ZnNiTiO₄ in P4₁22 / r2SCAN+U / unit-cell volume (Z = 4): 296.8 Å³
ZrGeTe4 in Cmc21 / LDA / unit-cell volume (24 atoms): 681.2 Å³ / volume per atom: 28.38 Å³
stannite Cu₂ZnSnS₄ / PBE / unit-cell volume (16 atoms): 327.0 Å³
Mo2Pd5Ir in Amm2 / HSE06 / unit-cell volume: 233.6 Å³ / number of formula units Z: 2
Dy₃EuPd₄Ge₄ in Pmmn / PBE+U / unit-cell volume (24 atoms): 485.5 Å³
MnFe2Pt8 in C2/m / PBEsol / unit-cell volume (Z = 2): 315.5 Å³
LiSb3O4Cl2 in Amm2 / HSE06 / unit-cell volume (Z = 2): 330.5 Å³ / volume per atom: 16.52 Å³
HfPt₂Se₅Te in Cm / r2SCAN+rVV10 / unit-cell volume (Z = 2): 432.8 Å³
BaCaMo4O8 in Amm2 / PBEsol / unit-cell volume: 325.5 Å³ / number of atoms in the cell: 28 / volume per atom: 11.62 Å³
PdCuNiSn2 in P3m1 / HISS / unit-cell volume: 85.37 Å³ / number of formula units Z: 1
Ta4WCr in P4/mmm / SevenNet-l3i5 (machine-learned potential) / unit-cell volume (Z = 1): 100.4 Å³
CrTa₄ZrB₆ in P2/m / OFR2 / unit-cell volume (12 atoms): 142.1 Å³
MgZr2N in C2/m / PBEsol / unit-cell volume: 140.8 Å³ / number of atoms in the cell: 8
ZrAg₅ in C2/m / PBEsol / unit-cell volume (Z = 2): 209.0 Å³ / volume per atom: 17.42 Å³
Ru2NiGe2 in I4mm / PBEsol / unit-cell volume (10 atoms): 129.4 Å³
NiRh₂Sb₃Te₃ in P2₁/c / r²SCAN / unit-cell volume: 823.7 Å³ / number of formula units Z: 4
ThRuBi in F4̄3m / r2SCAN+rVV10 / unit-cell volume (12 atoms): 308.2 Å³
VO₂(M1) in P2₁/c / r2SCAN+U / unit-cell volume (12 atoms): 118.6 Å³
Ag₆ZrF₁₂ in R3̄ / r²SCAN / unit-cell volume (hexagonal axes): 873.2 Å³ / number of formula units Z: 3 / volume per atom: 15.32 Å³
K₂TlPO₄ in Imm2 / MACE-MPA-0 (machine-learned potential) / unit-cell volume (16 atoms): 291.3 Å³ / volume per atom: 18.21 Å³
In3BAl2Sb6 in Pmm2 / PET-MAD-S 1.6 (machine-learned potential) / unit-cell volume: 357.8 Å³ / number of atoms in the cell: 12
Ga8O11F2 in C2/m / r2SCAN+rVV10 / unit-cell volume: 882.8 Å³ / number of formula units Z: 4
Cs₂W₂O₇ in C2/c / r²SCAN / unit-cell volume: 976.4 Å³ / number of atoms in the cell: 44
BaPbO₃ in Imma / r²SCAN / unit-cell volume (20 atoms): 315.8 Å³ / volume per atom: 15.79 Å³
HgICl in Pmc2₁ / r2SCAN+rVV10 / unit-cell volume: 197.6 Å³ / number of atoms in the cell: 6 / volume per atom: 32.93 Å³
Hf₂SnSiO₈ in I4̄m2 / PBEsol / unit-cell volume: 286.0 Å³ / number of formula units Z: 2 / volume per atom: 11.92 Å³
GaIn₃Sb₄ in Amm2 / rev-vdW-DF2 / unit-cell volume: 560.8 Å³ / number of formula units Z: 2
BaPd₇ClF₁₅ in Pm / r2SCAN0 / unit-cell volume (Z = 1): 359.0 Å³ / volume per atom: 14.96 Å³
Ir₂Si in P6̄2m / SevenNet-0 (machine-learned potential) / unit-cell volume (Z = 3): 126.4 Å³ / volume per atom: 14.04 Å³
TiTaNb₂N₄ in P4mm / r²SCAN / unit-cell volume: 83.46 Å³ / number of formula units Z: 1
Cu3BS3 in Pnma / r2SCAN+rVV10 / unit-cell volume (Z = 4): 433.4 Å³
SrZn₅ in P6/mmm / r²SCAN / unit-cell volume (Z = 1): 109.1 Å³ / volume per atom: 18.18 Å³